Simulation summary

Formula & Symmetry & System & Functional & Remark & Result \\
\hline
orthorhombic V$_{2}$MoO$_{8}$ & Cmm2, orthorhombic & [100] axis strained uniaxially by +1% & r²SCAN & without LO-TO splitting & top zone-centre optical mode 1003 cm^-1 \\
monoclinic NH$_{4}$Sm(C$_{2}$O$_{4}$)(SO$_{4}$)·H$_{2}$O & P2$_{1}$/c, monoclinic & - & r²SCAN+rVV10 shifted to the HSE06 gap & - & n(0) 1.64; ε$_{inf}$ 2.70; n(589 nm) 1.66; optical anisotropy Δn in the long-wavelength limit 0.030; birefringence (λ = 589 nm) 0.034; Abbe value 58 \\
Ag6Zn2Ga3 & R-3m & - & r²SCAN & - & orbital-resolved DOS at E$_{F}$ for Ag 4d (eV⁻¹ per Ag atom) 0.047; orbital-resolved DOS at E$_{F}$ for Zn 3d (eV⁻¹ per Zn atom) 0.004; orbital-resolved DOS at E$_{F}$ for Ga 4s (eV⁻¹ per Ga atom) 0.12; orbital-resolved DOS at E$_{F}$ for Ga 4p (eV⁻¹ per Ga atom) 0.32 \\
Sc4Zr & I4/m & - & r²SCAN & - & real part of the dielectric function at 633 nm -3.5; imaginary permittivity ε″ at 633 nm 16 \\
orthorhombic BaMg$_{10}$Au$_{2}$ & Fmmm, orthorhombic & - & r²SCAN & - & second-order elastic constant C$_{44}$ 36.8 GPa; second-order elastic constant C$_{55}$ 21.4 GPa; second-order elastic constant C$_{66}$ 6.0 GPa \\
Al (111)/TiPtGe (110) stack, coincidence cell 2 & - & - & r²SCAN+rVV10 & this method failed a lab check: work of separation & work of separation W$_{sep}$ 2.74 J m-2 \\
cubic HfO$_{2}$ (111)/Mg$_{3}$Nb$_{6}$O$_{11}$ (0001) stack & - & - & r²SCAN+rVV10 & - & work of separation W$_{sep}$ 0.936 J m-2; closest atomic contact across the interface 1.87 angstrom; potential step due to the interface dipole -0.361 eV \\
trigonal Rb$_{3}$AgCr$_{2}$O$_{8}$ & P$\bar{3}$m1, trigonal & - & HSE & - & computed E$_{g}$^dir 3.94 eV; computed band-gap energy (incl. SOC) 3.84 eV \\
SrAu2F12 & P-4m2 & - & r²SCAN+rVV10 & - & average electron effective mass 1.90 m₀ \\
Ti10CoAs5 & I422 & - & r²SCAN & - & orbital-resolved DOS at E$_{F}$ for Ti 3d (eV⁻¹ per Ti atom) 0.89; orbital-resolved DOS at E$_{F}$ for Co 3d (eV⁻¹ per Co atom) 0.77; orbital-resolved DOS at E$_{F}$ for As 4s (eV⁻¹ per As atom) 0.007; orbital-resolved DOS at E$_{F}$ for As 4p (eV⁻¹ per As atom) 0.050 \\
triclinic C$_{20}$H$_{24}$BrNO$_{3}$ & P1, triclinic & - & r²SCAN+rVV10 & - & E_above_hull 188 meV atom⁻¹; cohesive energy (E$_{coh}$) 4.77 eV per atom; D$_{calc}$ 1.50 g/cm^3 \\
MgSrNF & R3m & - & EV93 & - & ε$_{∞}$ (isotropic average) 3.659; mean long-wavelength refractive index 1.913 \\
monoclinic ScAs$_{3}$S$_{6}$ & P2$_{1}$/m, monoclinic & - & r²SCAN + SOC & The undoped crystal's own electrons and holes change the coefficient by 10 μV/K or more up to 10¹⁸ per cm³ at 600 K and up to 10¹⁹ at 900 K, and the second set's often at heavier doping and lower temperature too. Those values, of which some even have their sign reversed, hang on the gap, and on giving electrons and holes the same relaxation time. r2SCAN usually makes a gap too narrow. HSE06 gives these bands a gap of 1.25 eV & thermopower S (undoped, T = 600 K) -348 μV K⁻¹; thermopower S (undoped, T = 900 K) -252 μV K⁻¹ \\
Na3As-type Li$_{3}$P & - & - & GGA-PBEsol & - & Θ$_{D}$ (elastic) 659.7 K \\
ScV2O6 & Cm & - & HSE & - & computed E$_{g}$^dir 2.15 eV; D$_{calc}$ 3.29 g/cm^3; decomposition energy (negative if stable) 27 meV atom⁻¹ \\
4H-SiC & P6$_{3}$mc, hexagonal & nearest-neighbor $\mathrm{Ti_{Si}}$–$\mathrm{C_{Si}}$ pair & r²SCAN & - & pair binding energy (positive means attraction) for $\mathrm{C_{Si}}^{×}$ + $\mathrm{Ti_{Si}}^{×}$ -> ($\mathrm{C_{Si}}$-$\mathrm{Ti_{Si}}$)$^{×}$ 0.08 eV; pair binding energy (positive means attraction) for $\mathrm{C_{Si}}^{×}$ + $\mathrm{Ti_{Si}}$′ -> ($\mathrm{C_{Si}}$-$\mathrm{Ti_{Si}}$)′ 0.29 eV \\